Simulation summary

Calculations on RhCu2 (I4/mmm, no. 139) with vdW-DF2 yield a cell volume V (Z = 2) of 84.18 Å³ and a volume per atom of 14.03 Å³.

Calculations on Y4ON (F222, no. 22) with r²SCAN yield a cell volume V (24 atoms) of 492.2 Å³.